Simulation summary

Mg3 N3 W1 (space group #63) by r²SCAN -> volume of the conventional unit cell 321.5 Å³, number of atoms in the cell 28
Cr2 O8 Ti1 V1 (space group #44) by r²SCAN+U -> conventional cell volume 236.9 Å³, number of formula units Z 2, volume per atom 9.870 Å³
O1 Sr1 Te1 Zn1 (space group #19) by r²SCAN -> unit cell volume 369.8 Å³, number of atoms in the cell 16
Br4 Li1 Mn1 Na1 (space group #82) by PET-OMat-S (machine-learned potential) -> cell volume V 476.5 Å³, number of formula units Z 2, volume per atom 34.04 Å³
Nb4 Si4 Ta1 Ti1 (space group #83) by PET-OMat-S (machine-learned potential) -> cell volume V 158.8 Å³, number of formula units Z 1
As15 Ba7 Cs1 Ge1 Ni9 Ru3 Zn4 (space group #25) by r²SCAN -> cell volume (Z = 1) 859.2 Å³
Sc2O2Se (space group P-3m1) by r²SCAN -> unit cell volume 71.55 Å³, number of formula units Z 1
Nb2O5 (space group C2/m) by PBE+D2 (remark: doubtful: it relaxed to a cell whose proportions differ from the given one's by over 8%) -> volume of the conventional unit cell 236.8 Å³, number of formula units Z 2
Se2 Te1 (space group #166) by vdW-DF3-opt2 -> unit-cell volume (hexagonal axes, Z = 3) 251.4 Å³
O4 Ti1 Zr1 (space group #119) by rigid-ion Morse (force field) -> unit cell volume (12 atoms) 155.0 Å³, volume per atom 12.91 Å³
Cd4 S1 Se2 Te1 (space group #38) by vdW-DF-cx -> conventional cell volume 459.6 Å³, number of atoms in the cell 16
Cs2 Li1 Na3 P2 (space group #6) by WC -> volume of the conventional unit cell 235.8 Å³, number of atoms in the cell 8, volume per atom 29.48 Å³
In12 La2 Pd7 (space group #174) by r²SCAN -> unit-cell volume (21 atoms) 448.1 Å³
CdO (space group Pm-3n) by N12 -> cell volume 240.3 Å³, number of formula units Z 6
Dy2 Po1 Si1 (space group #166) by r²SCAN -> conventional cell volume (hexagonal axes, Z = 3) 340.3 Å³
Cs2RuO2Cl4 (space group I4/mmm) by PBEsol -> unit cell volume 510.1 Å³, number of formula units Z 2